Calculated properties

CaMgF4, (001) film, about 8 Å thick (on the ordered crystal's own axes); mBEEF; conduction band minimum below the vacuum level 1.34 eV
Ba3Sn2 in P43212, electrons; r2SCAN + spin-orbit coupling (remark: The undoped crystal's own electrons and holes change the coefficient by 10 μV/K or more up to 10¹⁹ per cm³ at 600 K and up to 10²⁰ at 900 K, and the second set's often at heavier doping and lower temperature too. Those values hang on the gap, and on giving electrons and holes the same relaxation time. r2SCAN usually makes a gap too narrow. HSE06 gives these bands a gap of 0.71 eV); S at carrier concentration 1e+18 cm⁻³ and T = 600 K -306 μV K⁻¹; S at carrier concentration 1e+19 cm⁻³ and T = 600 K -468 μV K⁻¹; S at carrier concentration 1e+20 cm⁻³ and T = 600 K -291 μV K⁻¹; S at carrier concentration 1e+21 cm⁻³ and T = 600 K -110 μV K⁻¹
tetragonal Mn4 Zn5 in I4/mmm, No. 139; DFT (r2SCAN); ε′(633 nm) 2.0; ε2 at 633 nm 22
orthorhombic KBePO₄ (potassium beryllium phosphate) in Pna2₁, No. 33, Cl replacing O, Wyck. 4a, frac. coords. 0.25 0.04 0.23; r2SCAN with HSE06 band edges (remark: further charges may be stable); PL FWHM (300 K, hole capture, initial charge -1) 0.93 eV
monoclinic Au8 In2 Sb1 in C2/m, No. 12; DFT (r2SCAN); atomic volume 20.2 A^3/atom
tetragonal B2 Fe5 V3 in P4/mbm, No. 127; DFT (r2SCAN); resistivity–mean free path product along the worst axis 69.9 ×10⁻¹⁶ Ω m²; degree of spin polarization of the current 50 %
tetragonal Ga1 Nb5 Sb2(101) surface in I4/mcm, No. 140; DFT (r2SCAN); specific surface energy 1.70 J m-2
monoclinic Ca3 P4 Si2 in P2₁/c, No. 14; r2SCAN + spin-orbit coupling (remark: The undoped crystal's own electrons and holes change the coefficient by 10 μV/K or more up to 10¹⁸ per cm³ at 900 K, and the second set's often at heavier doping and lower temperature too. Those values hang on the gap, and on giving electrons and holes the same relaxation time. r2SCAN usually makes a gap too narrow. HSE06 gives these bands a gap of 1.52 eV); thermopower of the undoped material at 600 K assuming DOS-proportional scattering 216 μV K⁻¹; thermopower of the undoped material at 900 K assuming DOS-proportional scattering 44 μV K⁻¹
TaRh3 in R-3m, (0001) surface, 17.7 Å film; DFT (PBEsol); WF 5.04 eV
hexagonal V₃S₄ (trivanadium tetrasulfide) in P6₃/m, No. 176, temperature: 300 K; DFT (r2SCAN); percentage ratio of third-order to harmonic forces under classical thermal sampling 17; Γ_4ph as a percentage of Γ_total for heat-carrying phonons 9; 100 × κC/(κP + κC) 3
monoclinic Ru6 Si5 Zn1 in C2/m, No. 12, Pb replacing Si (site 1 of 3), site fraction 1/10; hybrid DFT (HSE06); energy of substitution 3.95 eV
tetragonal Ir1 Pd2 Ta1 in I4/mmm, No. 139; DFT (r2SCAN); bulk modulus 261 GPa